triclinic In14AlSb3As12 (P1, no. 1) / hybrid DFT (HSE06) / cell volume 877.2 Å³ / number of atoms in the cell 30
tetragonal Cs2AuScI6 (P4/mmm, no. 123) / rev-vdW-DF2 / unit cell volume (Z = 1) 405.6 Å³